r2SCAN+rVV10 run on Mg3O5H4 (No. 164) finished: energy above the convex hull = 17 meV/atom, cohesive energy per atom = 4.50 eV/atom, D_calc = 2.66 g cm⁻³
r²SCAN run on WCuBa2O6 (No. 139) finished: energy above the convex hull = 12 meV/atom, cohesive energy per atom = 5.80 eV/atom, D_calc = 7.61 g cm⁻³, heat of formation with spin-orbit effects included = -2.498 eV/atom
r²SCAN run on stannite-type copper cobalt germanium sulfide finished: energy above the convex hull = 0.0 meV/atom, cohesive energy per atom = 3.98 eV/atom, D_calc = 4.43 g cm⁻³ [measured: density = 4.3747 g/cm³ (tetragonal, from X-ray lattice parameters)]
r²SCAN run on Mg4SrBa8H (No. 87) finished: energy above the convex hull = 46 meV/atom, cohesive energy per atom = 2.02 eV/atom, D_calc = 3.37 g cm⁻³
r2SCAN+U run on GaNiZnO4 (No. 15) finished: energy above the convex hull = 2 meV/atom, D_calc = 6.06 g cm⁻³
r2SCAN+rVV10 run on C15H10ClN3O5 (P-1) finished: energy above the convex hull = 408 meV/atom, cohesive energy per atom = 5.11 eV/atom, D_calc = 1.69 g cm⁻³
r²SCAN run on TiNpNaO6 (No. 163) finished: energy above the convex hull = 99 meV/atom, cohesive energy per atom = 5.77 eV/atom, D_calc = 5.47 g cm⁻³, heat of formation with spin-orbit effects included = -2.792 eV/atom
r²SCAN run on RuRhBa2O6 (No. 12) finished: energy above the convex hull = 0.0 meV/atom, cohesive energy per atom = 5.27 eV/atom, D_calc = 6.94 g cm⁻³
r2SCAN+rVV10 run on C8H6AgF6N4P (Fdd2) finished: energy above the convex hull = 208 meV/atom, cohesive energy per atom = 4.87 eV/atom, D_calc = 2.43 g cm⁻³
r²SCAN run on monoclinic Cu2SiS3 (No. 9) finished: energy above the convex hull = 6 meV/atom, cohesive energy per atom = 4.10 eV/atom, D_calc = 3.99 g cm⁻³ [measured: density = 3.924 g/cm³ (monoclinic, from X-ray cell)]
r2SCAN+rVV10 run on LaKSiS4 (No. 11) finished: energy above the convex hull = 0.0 meV/atom, cohesive energy per atom = 4.89 eV/atom, D_calc = 3.14 g cm⁻³ [measured: LaKSiS4 (monoclinic): density = 3.127 g/cm³ (single crystal, from X-ray cell)]
r²SCAN run on Zn2K4Fr2O5 (No. 12) finished: energy above the convex hull = 0.0 meV/atom, D_calc = 4.84 g cm⁻³, heat of formation with spin-orbit effects included = -1.398 eV/atom
r2SCAN+U run on Mn3F10 (P-1) finished: energy above the convex hull = 89 meV/atom, D_calc = 3.06 g cm⁻³
r²SCAN run on Ti2PdBa4O10 (No. 64) finished: energy above the convex hull = 0.0 meV/atom, cohesive energy per atom = 5.81 eV/atom, D_calc = 5.97 g cm⁻³
r2SCAN+U run on VMgBi2O6 (No. 14) finished: energy above the convex hull = 54 meV/atom, D_calc = 8.09 g cm⁻³, heat of formation with spin-orbit effects included = -1.942 eV/atom
r²SCAN run on RbLiP2O6 (Fdd2) finished: energy above the convex hull = 0.0 meV/atom, cohesive energy per atom = 5.07 eV/atom, D_calc = 2.89 g cm⁻³
r²SCAN run on Li2MnGeSe4 (Pmn21) finished: energy above the convex hull = 5 meV/atom, cohesive energy per atom = 3.47 eV/atom, D_calc = 3.95 g cm⁻³
r2SCAN+U run on CrTlLi2F6 (No. 15) finished: energy above the convex hull = 28 meV/atom, D_calc = 4.90 g cm⁻³, heat of formation with spin-orbit effects included = -2.867 eV/atom
r2SCAN+U+rVV10 run on AuCuRbBr6 (No. 1) finished: energy above the convex hull = 72 meV/atom, D_calc = 4.84 g cm⁻³, heat of formation with spin-orbit effects included = -0.648 eV/atom
r2SCAN+rVV10 run on C12H20O2 (No. 4) finished: energy above the convex hull = 131 meV/atom, cohesive energy per atom = 4.47 eV/atom, D_calc = 1.23 g cm⁻³
r2SCAN+rVV10 run on InMgTmBr6 (No. 163) (remark: 4f levels left out) finished: energy above the convex hull = 28 meV/atom, D_calc = 4.41 g cm⁻³
r2SCAN+U run on Fe4OF6 (No. 15) finished: energy above the convex hull = 36 meV/atom, D_calc = 4.62 g cm⁻³
r2SCAN+U+rVV10 run on MnCd2I6 (No. 162) finished: energy above the convex hull = 2 meV/atom, D_calc = 5.45 g cm⁻³, heat of formation with spin-orbit effects included = -0.739 eV/atom
r2SCAN+rVV10 run on Ba3MnUS6 (R-3c) finished: energy above the convex hull = 0.0 meV/atom, cohesive energy per atom = 5.25 eV/atom, D_calc = 5.23 g cm⁻³, heat of formation with spin-orbit effects included = -2.107 eV/atom
r2SCAN+rVV10 run on C12H11FeNO5S (No. 2) finished: energy above the convex hull = 250 meV/atom, cohesive energy per atom = 5.02 eV/atom, D_calc = 1.79 g cm⁻³
r²SCAN run on SrZnOS (strontium zinc oxysulfide) (No. 63) finished: energy above the convex hull = 26 meV/atom, cohesive energy per atom = 4.29 eV/atom, D_calc = 4.75 g cm⁻³
r²SCAN run on Rb2CeB2O6 (No. 166) finished: energy above the convex hull = 19 meV/atom, cohesive energy per atom = 5.94 eV/atom, D_calc = 4.30 g cm⁻³
r2SCAN+rVV10 run on Be2SrBaCl8 (No. 148) finished: energy above the convex hull = 23 meV/atom, cohesive energy per atom = 4.20 eV/atom, D_calc = 3.01 g cm⁻³
r2SCAN+rVV10 run on ZrNaRbS3 (No. 15) finished: energy above the convex hull = 34 meV/atom, cohesive energy per atom = 4.56 eV/atom, D_calc = 3.05 g cm⁻³
r²SCAN run on Hf3In2Cu2Se8 (No. 12) finished: energy above the convex hull = 51 meV/atom, cohesive energy per atom = 4.52 eV/atom, D_calc = 6.93 g cm⁻³, heat of formation with spin-orbit effects included = -1.059 eV/atom
r2SCAN+rVV10 run on C14H10N2O (No. 4) finished: energy above the convex hull = 236 meV/atom, cohesive energy per atom = 5.34 eV/atom, D_calc = 1.37 g cm⁻³
r2SCAN+U run on RbCaUCl6 (P-31c) finished: energy above the convex hull = 34 meV/atom, D_calc = 3.02 g cm⁻³